## EuCuSeF (P4/nmm, tetragonal)
r²SCAN results
mass per unit volume: 7.35 g/cc
E_hull (compound itself excluded from the hull): 38 meV atom⁻¹
E_coh: 4.57 eV atom⁻¹

## LiRu (Pm-3m, cubic)
r²SCAN results
mass per unit volume: 7.21 g/cc
E_coh: 3.37 eV atom⁻¹
D(EF): 0.599 per eV per atom

## BaPtC3 (P-3m1)
r²SCAN results
mass per unit volume: 7.06 g/cc
E_hull (compound itself excluded from the hull): 178 meV atom⁻¹
E_coh: 6.32 eV atom⁻¹
D(EF): 0.23 per eV per atom

## Ca6YIr2 (C2/c, monoclinic)
r²SCAN results
mass per unit volume: 4.26 g/cc
E_hull (compound itself excluded from the hull): -6 meV atom⁻¹
E_coh: 3.80 eV atom⁻¹
D(EF): 0.56 per eV per atom

## NbIr2Sn2Sb (P3m1)
r²SCAN results
mass per unit volume: 11.11 g/cc
E_hull (compound itself excluded from the hull): 76 meV atom⁻¹
E_coh: 5.39 eV atom⁻¹
D(EF): 0.22 per eV per atom

## Cs2NaAlAs2 (Ibam, orthorhombic)
r²SCAN+rVV10 results
mass per unit volume: 4.23 g/cc
E_hull (compound itself excluded from the hull): -66 meV atom⁻¹
E_coh: 2.84 eV atom⁻¹

## SrTh2I6 (C2/m, monoclinic)
r²SCAN+rVV10 results
mass per unit volume: 6.12 g/cc
E_hull (compound itself excluded from the hull): 39 meV atom⁻¹
E_coh: 3.98 eV atom⁻¹

## La4IrPt3 (Pmm2, orthorhombic)
r²SCAN results
mass per unit volume: 11.10 g/cc
E_hull (compound itself excluded from the hull): 7 meV atom⁻¹
E_coh: 6.14 eV atom⁻¹
D(EF): 0.66 per eV per atom

## CeAu4In2 (I4/mmm, tetragonal)
GGA-PBE results
mass per unit volume: 12.78 g/cc
E_hull (compound itself excluded from the hull): 25 meV atom⁻¹
E_coh: 3.46 eV atom⁻¹
D(EF): 1.52 per eV per atom

## Pd5CdAs (P4/mmm, tetragonal)
r²SCAN+rVV10 results
mass per unit volume: 10.72 g/cc
E_coh: 4.22 eV atom⁻¹
D(EF): 0.302 per eV per atom

## OsSbO4 (C2/c, monoclinic)
r²SCAN results
mass per unit volume: 8.34 g/cc
E_coh: 4.92 eV atom⁻¹

## NaBe4As4 (Cmmm, orthorhombic)
r²SCAN+rVV10 results
mass per unit volume: 3.59 g/cc
E_coh: 3.39 eV atom⁻¹
D(EF): 0.186 per eV per atom

## Li3BiBr6 (R3, rhombohedral)
r²SCAN results
mass per unit volume: 4.40 g/cc
E_coh: 2.86 eV atom⁻¹

## Pt3BrCl5 (C2)
rev-vdW-DF2 results
mass per unit volume: 6.55 g/cc
E_hull (compound itself excluded from the hull): 66 meV atom⁻¹

## Pb2VO2(SeO3)2Cl (P21, monoclinic)
r²SCAN results
mass per unit volume: 5.88 g/cc
E_hull (compound itself excluded from the hull): -3 meV atom⁻¹
E_coh: 4.28 eV atom⁻¹
expt.: Pb2VO2(SeO3)2Cl (monoclinic): density = 5.926 g/cm³ (calculated from X-ray cell)

## LiMnS2 (C2/m, monoclinic)
r²SCAN results
mass per unit volume: 3.18 g/cc
E_hull (compound itself excluded from the hull): -23 meV atom⁻¹
E_coh: 3.84 eV atom⁻¹

## Cs4NiO2Br3 (P-1)
r²SCAN results
mass per unit volume: 3.84 g/cc
E_hull (compound itself excluded from the hull): 49 meV atom⁻¹
E_coh: 3.40 eV atom⁻¹

## YbSbO4 (P2/c, monoclinic)
r²SCAN results
mass per unit volume: 7.96 g/cc
E_hull (compound itself excluded from the hull): 26 meV atom⁻¹
E_coh: 5.07 eV atom⁻¹

## NbAl2 (I41/amd, tetragonal)
r²SCAN results
mass per unit volume: 5.05 g/cc
E_hull (compound itself excluded from the hull): 49 meV atom⁻¹
E_coh: 4.94 eV atom⁻¹
D(EF): 0.22 per eV per atom

## Ta2S (P4/nmm, tetragonal)
r²SCAN results
mass per unit volume: 12.55 g/cc
E_hull (compound itself excluded from the hull): 60 meV atom⁻¹
E_coh: 6.96 eV atom⁻¹
D(EF): 0.65 per eV per atom

## ZrCuSn (P63mc)
r²SCAN results
mass per unit volume: 8.06 g/cc
E_hull (compound itself excluded from the hull): 9 meV atom⁻¹
E_coh: 4.71 eV atom⁻¹
D(EF): 0.39 per eV per atom

## Na2TlGaTe4 (I-42m, tetragonal)
r²SCAN+rVV10 results
mass per unit volume: 5.78 g/cc
E_hull (compound itself excluded from the hull): 44 meV atom⁻¹
E_coh: 2.81 eV atom⁻¹

## LiRu4B4 (P42/n), no spin
r²SCAN results
mass per unit volume: 7.14 g/cc
E_coh: 5.97 eV atom⁻¹
D(EF): 0.66 per eV per atom

## CsFeTe2 (C2/m, monoclinic)
r²SCAN+rVV10 results
mass per unit volume: 5.07 g/cc
E_hull (compound itself excluded from the hull): -11 meV atom⁻¹
E_coh: 3.35 eV atom⁻¹

## VMnSi4 (P4/mmm, tetragonal), non-spin-polarized
r²SCAN results
mass per unit volume: 5.08 g/cc
E_coh: 4.72 eV atom⁻¹
D(EF): 0.42 per eV per atom

## NaOsO3 (Fd-3m, cubic)
r²SCAN results
mass per unit volume: 6.63 g/cc
E_coh: 4.92 eV atom⁻¹

## ZnSO4·H2O (C2/c)
r²SCAN results
mass per unit volume: 3.36 g/cc
E_hull (compound itself excluded from the hull): -26 meV atom⁻¹
E_coh: 4.02 eV atom⁻¹
expt.: density = 3.28 g/cm³ (288 K)

## Fr4CdP2 (Pnnm, orthorhombic)
r²SCAN+rVV10 results
mass per unit volume: 5.51 g/cc
E_hull (compound itself excluded from the hull): 57 meV atom⁻¹

## Na2ZrCl6 (P212121)
r²SCAN+rVV10 results
mass per unit volume: 2.51 g/cc
E_hull (compound itself excluded from the hull): -30 meV atom⁻¹
E_coh: 3.98 eV atom⁻¹
expt.: Na2ZrCl6 (P-3m1): density = 2.34 g/cm³

## scheelite-type silver pertechnetate
r²SCAN results
mass per unit volume: 5.52 g/cc
E_hull (compound itself excluded from the hull): -154 meV atom⁻¹
E_coh: 4.64 eV atom⁻¹

## ErAuO (R-3m, rhombohedral)
GGA-PBE results
mass per unit volume: 11.50 g/cc
E_hull (compound itself excluded from the hull): 113 meV atom⁻¹

## Ba3Sc4O9 (R-3m, rhombohedral)
GGA-PBE results
mass per unit volume: 5.20 g/cc
E_hull (compound itself excluded from the hull): -8 meV atom⁻¹
E_coh: 6.36 eV atom⁻¹